DFT results

According to DFT (PBEsol), WRe$_3$B$_8$ [Imm2] has a volume of the unit cell of 218.1 Å³ and a number of atoms in the cell of 24.

At the r2SCAN meta-GGA level, Ag$_2$CuAsS$_4$ [I$\bar{4}$] shows a volume of the unit cell (16 atoms) of 335.7 Å³ and a volume per atom of 20.98 Å³.

According to r2SCAN meta-GGA, CaYPd$_4$Al$_2$ [P$\bar{6}$m2] has a volume of the unit cell of 152.6 Å³ and a number of atoms in the cell of 8.

According to DFT (PBEsol), NaLiMgS$_2$ [P3m1] has a volume of the unit cell of 96.21 Å³ and a number of atoms in the cell of 5.

At the r²SCAN+rVV10 level, Ni$_2$CuZn$_5$ [I4/mmm] shows a volume of the unit cell (16 atoms) of 194.0 Å³.

According to DFT-LDA, plumbous oxide (PbO) [Pmn2$_1$] (remark: doubtful) has a volume of the unit cell of 70.26 Å³ and a number of atoms in the cell of 4.

According to DFT-LDA, palladium ditelluride (PdTe$_2$) [Pa$\bar{3}$] has a volume of the unit cell of 276.2 Å³ and a number of atoms in the cell of 12.

According to rVV10, Na2O [Fm-3m] has a volume of the unit cell (12 atoms) of 171.1 Å³.

According to rev-vdW-DF2, NbW2ReSe8 [Pmm2] has a volume of the unit cell (12 atoms) of 249.5 Å³.

According to DFT (PBEsol), wurtzite BeO [P63mc] has a volume of the unit cell of 27.56 Å³ and a number of atoms in the cell of 4.

At the DFT (PBEsol) level, lanthanum aluminum oxide (LaAlO$_3$) [R$\bar{3}$] shows a volume of the unit cell (hexagonal axes) of 368.3 Å³ and a number of atoms in the cell of 30.

According to r2SCAN meta-GGA, CaCu$_3$V$_4$O$_{12}$ [Im$\bar{3}$] has a volume of the unit cell of 383.2 Å³ and a number of atoms in the cell of 40.

At the r2SCAN meta-GGA level, SrAl [Pm$\bar{3}$m] shows a volume of the unit cell (2 atoms) of 61.53 Å³ and a volume per atom of 30.76 Å³.

At the rigid-ion Morse (force field) level, tribarium silicate (Ba$_3$SiO$_5$) [I4/mcm] shows a volume of the unit cell of 611.4 Å³ and a number of formula units Z of 4.

According to PET-OMat-S (machine-learned potential), GaGe2P [I-42d] has a volume of the unit cell (16 atoms) of 361.7 Å³ and a volume per atom of 22.60 Å³.

At the r2SCAN meta-GGA level, calcium ferrite-type NaRh$_2$O$_4$ shows a volume of the unit cell of 292.9 Å³ and a number of atoms in the cell of 28.